Simulation summary

monoclinic AsF6NS2 in C2/m, No. 12 by r²SCAN+D4 → cell volume V 309.6 Å³, number of atoms in the cell 20
cubic HfO4Ti in F-43m, No. 216 by DFT-LDA → unit cell volume 631.4 Å³, number of atoms in the cell 24
tetragonal AlCrFe2 in P4mm, No. 99 by r²SCAN → cell volume (Z = 1) 49.44 Å³
rhombohedral Ac2BrGe in R-3m, No. 166 by r²SCAN+rVV10 → unit-cell volume (hexagonal axes) 406.7 Å³, number of formula units Z 3
orthorhombic Si6Ti2W in C222, No. 21 by GGA-PBEsol → volume of the conventional unit cell 244.6 Å³, number of atoms in the cell 18, volume per atom 13.59 Å³
tetragonal CGe4Si5 in I-4m2, No. 119 by PET-OMAD-S (machine-learned potential) → unit-cell volume 371.0 Å³, number of atoms in the cell 20, volume per atom 18.55 Å³
Li3BN2 in P21/c by r²SCAN → unit cell volume 222.5 Å³, number of formula units Z 4, volume per atom 9.270 Å³
monoclinic SSe3Te2Y4 in C2, No. 5 by vdW-DF3-opt1 → unit cell volume 608.5 Å³, number of formula units Z 2